Computed values

ScAgO2 (P63/mmc), -0.5% biaxial strain in the (0001) plane by DFT (PBEsol) -> harmonic average of the effective mass of holes over crystal directions 1.395 m_e, strain energy 0.618 meV per atom, half-trace of the in-plane stress tensor (compression negative) -1.204 GPa
La₃Y₂ScO₉ (lanthanum yttrium scandium oxide) (P3m1) by BEEF-vdW (remark: doubtful) -> harmonic average of the effective mass of holes over crystal directions 5.995 m_e
Al₄PAsSb₂ (R3m) by r²SCAN+rVV10 -> harmonic average of the effective mass of holes over crystal directions 0.267 m_e
Na2Se5 (C2/m) by DFT (r2SCAN) -> harmonic average of the effective mass of holes over crystal directions 0.417 m_e
CrFeF₆ (chromium iron fluoride) (R3̄) by HISS (remark: not the ground state) -> harmonic average of the effective mass of holes over crystal directions 3.923 m_e, isotropic shear modulus μ (Hill approximation) 38.51 GPa, E_VRH 75.01 GPa, highest zone-center phonon frequency of the computed cell 687.9 cm^-1, maximum local spin moment 4.344 μB, alloy formation enthalpy from the R3̄c parent compounds CrF₃ and FeF₃ -9.148 meV per atom
Ba₂CoHgO₄ (barium cobalt mercury oxide) (P2/m) by LDA+U -> harmonic average of the effective mass of holes over crystal directions 1.268 m_e, maximum local spin moment 2.477 μB
LiCdPO₄ (I4̄) by TASK (remark: doubtful) -> harmonic average of the effective mass of holes over crystal directions 3.925 m_e
C₅H₄N₂O₃Se₂ (P1̄), at 2 GPa by r²SCAN+D3(BJ) -> harmonic average of the effective mass of holes over crystal directions 1.921 m_e